Compound & Space group & Case & Method & Remark & Result \\
\hline
interfacial Bi_Si in the C49-TiSi$_{2}$(010)/Si(001) contact & - & 2D concentration of 1.69×10¹⁴ atoms per cm² & HSE & the contact is strongly strained; a lone dopant may differ; an idealized interface; the same calculation in r2SCAN failed its lab check & relative energy when substituting for Si in the bulk-like region of Si (main interface site = 0) 1.47 eV; substitutional impurity energy in the third atomic plane of silicon, referenced to the principal interface site 0.89 eV; dopant energy at an Si lattice site in layer 1 of C49-TiSi$_{2}$, with the main interface site as zero 0.00 eV; relative substitution energy, Si site, C49-TiSi$_{2}$ bulk, vs. main interface site 3.14 eV \\
amorphous As$_{32}$Se$_{68}$ & - & - & r²SCAN+rVV10 & a learned potential made the glass; this method failed its lab check; its conductivities tend to be low & thermal conductivity (Allen-Feldman, 300 K) 0.150 W m⁻¹ K⁻¹; thermal diffusivity at 300 K 0.113 mm²/s \\
Ti2Pd8Sb & C2/m & - & r²SCAN & - & Sb NQCC (absolute value) 127 MHz; highest pure quadrupole resonance frequency of antimony 35.0 MHz \\
CuBa$_{2}$S$_{3}$ & Immm, orthorhombic & - & r²SCAN & - & K$_{0}$ 50 GPa \\
CuLa$_{2}$Si$_{3}$ & Fmmm, orthorhombic & - & r²SCAN & - & K$_{0}$ 94 GPa \\
ScMn$_{3}$Ba$_{4}$O$_{12}$(01$\bar{1}$2) surface & R$\bar{3}$m, rhombohedral & outermost layer BaO, subsurface Ba & r²SCAN & - & WF 4.4 eV \\
RhGaZn$_{3}$O$_{6}$ & R3m, rhombohedral & - & r²SCAN & - & Fröhlich α (electrons) 0.895; polaron binding energy for electrons 55 meV; polaron effective mass m*$_{p}$ (electron) 0.40 m_e; mean energy of the longitudinal polar phonons 61 meV \\
Ni$_{7}$Pd$_{2}$Fe$_{2}$Mn & Pmm2, orthorhombic & - & r²SCAN & - & magnetic moment 1.3 μB per atom \\